Computed values

crystal, symmetry, system, functional, remark, result
Ga₆Zn₁₂Au, R-3, -, r²SCAN, -, cell volume per atom 17.0 Å3/atom
NiRhMo, P6₃/mmc, -, GGA-PBEsol, -, cell volume per atom 13.1 Å3/atom
cubic yttria, Ia-3, H at an interstitial site (Hᵢ), r²SCAN, -, charge-state transition level (+/−) referenced to the VBM 2.67 eV
InSbSe2, R-3m, -, HSE06 with spin–orbit coupling, -, Seebeck coefficient at zero doping and T = 300 K -3 uV/K; Seebeck coefficient at zero doping and T = 600 K 20 uV/K; Seebeck coefficient at zero doping and T = 900 K 29 uV/K
CaN2Cl2, C2/m, +1.6% biaxial strain in the (001) plane, G0W0+BSE, doubtful: the result may have an error that comes from the set-up or the analysis, electron–hole binding energy of the lowest direct excitonic state 3.821 eV
PtTi₃N, R-3c, -, r²SCAN, -, reflectance trough wavelength 430 nm; reflectivity at the bottom of the spectral dip 44 %
CaPdAl, P-62m, -, r²SCAN, -, orbital-resolved DOS at EF for Ca 3d (eV⁻¹ per Ca atom) 0.35; orbital-resolved DOS at EF for Pd 4d (eV⁻¹ per Pd atom) 0.20; orbital-resolved DOS at EF for Al 3p (eV⁻¹ per Al atom) 0.63
Zr2Nb2C3, R-3m, -, r²SCAN, -, shear modulus G 142 GPa; Young's modulus E 352 GPa
AlRu₂P, Cmcm, -, r²SCAN, -, orbital-resolved DOS at EF for Ru 4d (eV⁻¹ per Ru atom) 0.36; orbital-resolved DOS at EF for Al 3p (eV⁻¹ per Al atom) 0.052; orbital-resolved DOS at EF for P 3p (eV⁻¹ per P atom) 0.17
CuAgNaBr₅, C2/c, -, r2SCAN+U+rVV10, -, ΔE_hull 81 meV/atom; ρ_calc 4.41 g cm⁻³
NaAuI₄O₁₂, P2₁/c, -, r²SCAN, -, nearest-neighbour bond length d(I–O) 1.79 Å; nearest-neighbour bond length d(Au–O) 2.00 Å; nearest-neighbour bond length d(Na–O) 2.38 Å
RhAt₃, C2/m, -, HSE06, -, theoretical minimum vertical gap between the valence and conduction bands 1.49 eV; theoretical Eg (with SOC) 0.11 eV; theoretical min. direct gap (incl. SOC) 0.50 eV